DFT results

1. Mn2Fe2SiP (space group P-6), double counting: fixed, kelvin: 600: PBEsol+DMFT at 600 K with a fixed double counting magnetic ions' share of the states at the poorer edge of the gap by DMFT, taken as 0 if there is no gap or a wide band sets it 0.0 %
2. ZrFe6Ge6 (space group No. 191), double counting: fixed, kelvin: 600: PBEsol+DMFT at 600 K with a fixed double counting magnetic ions' share of the states at the poorer edge of the gap by DMFT, taken as 0 if there is no gap or a wide band sets it 0.0 %
3. CrCl (space group No. 119), double counting: following, kelvin: 600: PBEsol+DMFT at 600 K magnetic ions' share of the states at the poorer edge of the gap by DMFT, taken as 0 if there is no gap or a wide band sets it 0.0 %, mean lasting moment of the Cr atoms by DMFT 4.8 μB
4. NaMnSbO3 (space group No. 2), double counting: following, kelvin: 600: PBEsol+DMFT at 600 K magnetic ions' share of the states at the poorer edge of the gap by DMFT, taken as 0 if there is no gap or a wide band sets it 0.0 %, mean lasting moment of the Mn atoms by DMFT 4.8 μB
5. hematite (ferric oxide), double counting: following, kelvin: 600: PBEsol+DMFT at 600 K with no U on the anions magnetic ions' share of the states at the poorer edge of the gap by DMFT, taken as 0 if there is no gap or a wide band sets it 42 %
6. MnC2O5 (space group No. 227), double counting: following, kelvin: 600: PBEsol+DMFT at 600 K magnetic ions' share of the states at the poorer edge of the gap by DMFT, taken as 0 if there is no gap or a wide band sets it 65 %, mean lasting moment of the Mn atoms by DMFT 4.9 μB
7. FeTiSiO5 (space group C2/c), double counting: following, kelvin: 600: PBEsol+DMFT at 600 K magnetic ions' share of the states at the poorer edge of the gap by DMFT, taken as 0 if there is no gap or a wide band sets it 2 %
8. Sr2CoMoO6 (space group R-3), double counting: following, kelvin: 600: PBEsol+DMFT at 600 K magnetic ions' share of the states at the poorer edge of the gap by DMFT, taken as 0 if there is no gap or a wide band sets it 7 %
9. CrFe2GaGe2 (space group Cmmm), double counting: fixed, kelvin: 600: PBEsol+DMFT at 600 K with a fixed double counting magnetic ions' share of the states at the poorer edge of the gap by DMFT, taken as 0 if there is no gap or a wide band sets it 0.0 %
10. CrSeCl (space group No. 156), double counting: following, kelvin: 600: PBEsol+DMFT at 600 K magnetic ions' share of the states at the poorer edge of the gap by DMFT, taken as 0 if there is no gap or a wide band sets it 56 %, mean lasting moment of the Cr atoms by DMFT 3.2 μB
11. KCo2As2 (space group No. 139), double counting: fixed, kelvin: 600: PBEsol+DMFT at 600 K with a fixed double counting magnetic ions' share of the states at the poorer edge of the gap by DMFT, taken as 0 if there is no gap or a wide band sets it 0.0 %
12. YFe4P2 (space group P42/mnm), double counting: fixed, kelvin: 600: PBEsol+DMFT at 600 K with a fixed double counting magnetic ions' share of the states at the poorer edge of the gap by DMFT, taken as 0 if there is no gap or a wide band sets it 0.0 %
13. Mn6Ir2N (space group P4/mmm), double counting: fixed, kelvin: 600: PBEsol+DMFT at 600 K with a fixed double counting magnetic ions' share of the states at the poorer edge of the gap by DMFT, taken as 0 if there is no gap or a wide band sets it 0.0 %
14. Li2CoO3 (space group No. 12), u: 12.0, double counting: following, kelvin: 600: PBEsol+DMFT at 600 K with U = 12 eV magnetic ions' share of the states at the poorer edge of the gap by DMFT, taken as 0 if there is no gap or a wide band sets it 75 %
15. KRuO3 (space group Pm-3m), double counting: following, kelvin: 600: PBEsol+DMFT at 600 K magnetic ions' share of the states at the poorer edge of the gap by DMFT, taken as 0 if there is no gap or a wide band sets it 0.0 %
16. Co5Ni (space group No. 164), double counting: fixed, kelvin: 600: PBEsol+DMFT at 600 K with a fixed double counting magnetic ions' share of the states at the poorer edge of the gap by DMFT, taken as 0 if there is no gap or a wide band sets it 0.0 %, mean lasting moment of the Co atoms by DMFT 1.2 μB